DFT results

Calculations on K2CdThTe3S (Pm) with r²SCAN+D4 yield a volume of the unit cell (Z = 1) of 283.8 Å³.
Calculations on Na2Pa2ZrSe6 (C2/m) with r²SCAN+rVV10 yield a volume of the unit cell of 582.1 Å³, a number of atoms in the cell of 22 and a volume per atom of 26.46 Å³.
With PET-OMat-S (machine-learned potential), we obtain for AgRu (P-6m2) a volume of the unit cell (Z = 1) of 31.24 Å³.
With DFT (PBE), we obtain for BaCaMn2O6 (P4/mmm) (remark: not the ground state) a volume of the unit cell of 115.2 Å³ and a number of atoms in the cell of 10.
Calculations on BeMgCsCl5 (P1) with r2SCAN meta-GGA yield a volume of the unit cell of 229.5 Å³, a number of formula units Z of 1 and a volume per atom of 28.69 Å³.
Calculations on rutile-type ZrO2 (P42/mnm) with PET-OMat-S (machine-learned potential) yield a volume of the unit cell (Z = 2) of 78.50 Å³.
With r²SCAN+D4, we obtain for N2S5Cl8O4 (P1) a volume of the unit cell (Z = 1) of 412.9 Å³ and a volume per atom of 21.73 Å³.
Calculations on Zr3Hf3N (R3) with DFT (PBEsol) yield a volume of the unit cell (hexagonal axes) of 407.8 Å³, a number of atoms in the cell of 21 and a volume per atom of 19.42 Å³.
With PET-OMAD-S (machine-learned potential), we obtain for Al5P3As2 (R3m) a volume of the unit cell (hexagonal axes) of 641.9 Å³ and a number of formula units Z of 3.
Calculations on Sn2Ca3S7 (P6_3) with r²SCAN+rVV10 yield a volume of the unit cell of 618.0 Å³ and a number of atoms in the cell of 24.
Calculations on GaRbP (C2/m) with WC yield a volume of the unit cell (12 atoms) of 300.6 Å³ and a volume per atom of 25.05 Å³.
With rev-vdW-DF2, we obtain for WMoSe4 (P-6m2) a volume of the unit cell of 123.6 Å³, a number of formula units Z of 1 and a volume per atom of 20.59 Å³.